First-principles data

r²SCAN run on Ba2MgPuO6 [Fm-3m] finished: magnetization M = 0.00 μ_B/atom
r2SCAN+rVV10 run on RbK2PuI6 [R3] finished: magnetization M = 0.50 μ_B/atom
r²SCAN run on LiMg2Ga [Fm-3m] finished: magnetization M = 0.00 μ_B/atom
vdW-DF run on ZrVRu2 [P4/mmm] finished: magnetization M = 0.21 μ_B/atom
HSEsol run on Fr2CuAlF6 [C2/m] finished: magnetization M = 0.00 μ_B/atom
r2SCAN+U run on Ra2YPuO6 [Fm-3m] finished: magnetization M = 0.00 μ_B/atom
GGA-PBEsol run on CeLuK2F8 [P4/mmm] finished: magnetization M = 0.08 μ_B/atom
r²SCAN run on CaZrRuO6 [P-31c] finished: magnetization M = 0.22 μ_B/atom
r²SCAN run on CsAg(SeO4)2 [C2/m] finished: magnetization M = 0.00 μ_B/atom
r2SCAN+rVV10 run on C30H22Co2N4O10 [P-1] finished: magnetization M = 0.04 μ_B/atom
LDA+SOC run on HgFe [P4/mmm], on the lattice of PtFe finished: magnetization M = 0.00 μ_B/atom
r2SCAN+rVV10 run on CdMnIn4Se8 [P-4] finished: magnetization M = 0.00 μ_B/atom
r²SCAN run on Sc4MgGa3 [R-3m] finished: magnetization M = 0.00 μ_B/atom
r²SCAN run on Ag2Ru2O7 [C2/m] finished: magnetization M = 0.00 μ_B/atom
r2SCAN+rVV10 run on palladium(II) selenite [P21/m] finished: magnetization M = 0.00 μ_B/atom
r2SCAN+U run on Sr3Fe2RhO9 [P4/mmm] finished: magnetization M = 0.67 μ_B/atom
r²SCAN run on Mn5ZnGa2 [I4/mmm] finished: magnetization M = 0.00 μ_B/atom
r2SCAN+rVV10 run on TlLaS2 [R-3m] finished: magnetization M = 0.00 μ_B/atom
r²SCAN run on MnFe2Rh [I-4m2] finished: magnetization M = 0.56 μ_B/atom
r2SCAN0 run on C6H18Cr2N12 [R-3], +0.8% uniaxial strain along [1-100] finished: magnetization M = 0.16 μ_B/atom
GGA-PBEsol run on diiron carbide, film, in (010) orientation,, about 10 Å thick finished: magnetization M = 0.97 μ_B/atom
r²SCAN run on Mg3Ag4 [I4/mmm] finished: magnetization M = 0.00 μ_B/atom
GGA-PBEsol run on La3FeO6 [Cmc21] finished: magnetization M = 0.50 μ_B/atom
r²SCAN run on Fe3Co5 [Im-3m] finished: magnetization M = 2.28 μ_B/atom